Crystal	Symmetry	System	Functional	Result
GaSiSr$_{2}$	Amm2	-	r²SCAN	400–700 nm absorption cross section per volume of a sphere in water in the small-particle limit 15 μm²/μm³; 700–1350 nm absorption cross section per volume of a sphere in water in the small-particle limit 5.2 μm²/μm³
EuGaGeRh	Pnma	-	r²SCAN	volume 20 Å³ per atom
SrMg2InSn	I4mm	-	r²SCAN	absolute value of eQV_zz/h at the magnesium nucleus 3.19 MHz; highest NQR transition frequency for Mg 0.952 MHz; In-site V$_{zz}$ 0.76 ×10²¹ V/m²; In quadrupolar asymmetry parameter η$_{Q}$ 0.00; absolute value of eQV_zz/h at the indium nucleus 14.2 MHz; highest NQR transition frequency for In 2.37 MHz
Ge$_{2}$HfZr$_{2}$	P4/mbm	-	r²SCAN	average partial charge on hafnium by Bader partitioning 0.83 e; average partial charge on zirconium by Bader partitioning 1.24 e; average partial charge on germanium by Bader partitioning -1.66 e
La$_{3}$Ni$_{2}$Si$_{3}$	Cmcm	-	r²SCAN	bulk modulus K 81 GPa
AlCeGaZn$_{2}$	Imm2	-	AM05	magnetic moment per atom 0.1 μB/atom
Ge–Si–Te glass (9 at.% Ge, 18 at.% Si and 73 at.% Te)	-	-	a learned potential	density 4.785 g cm⁻³; atomic number density ρ$_{0}$ 27.509 atoms/nm³; mean number of nearest neighbours per atom 2.598
Mg$_{2}$Pd$_{9}$Sc	P4/mmm	-	r²SCAN	shear modulus μ 44.4 GPa; Young's modulus 121 GPa; Poisson coefficient 0.36; density 9.46 g cm⁻³; bulk modulus 147 GPa; universal anisotropy index (5G_V/G$_{R}$ + K$_{V}$/K$_{R}$ − 6) 2.2
Ge$_{5}$Sn	P2$_{1}$/m	(001) in-plane biaxial strain of +1.5%	GFN1-xTB (tight binding)	E$_{strained}$ − E$_{unstrained}$ 4.027 meV/atom; mean in-plane stress (negative in compression) 1.703 GPa
BaCa$_{3}$Se$_{4}$	Cmmm	with the lattice vectors of BaCa$_{3}$S$_{4}$	r²SCAN	low-frequency dielectric constant 10
O$_{6}$Rh$_{3}$Sc	Cmmm	-	r²SCAN	magnetic moment per atom 0.0 μB/atom
O$_{7}$STe$_{2}$	Pmn2$_{1}$	p-type carriers	HSE06 with spin–orbit coupling	thermoelectric power at 600 K and a carrier density of 1e+18 cm⁻³ 703 uV/K; thermoelectric power at 600 K and a carrier density of 1e+19 cm⁻³ 505 uV/K; thermoelectric power at 600 K and a carrier density of 1e+20 cm⁻³ 310 uV/K; thermoelectric power at 600 K and a carrier density of 1e+21 cm⁻³ 135 uV/K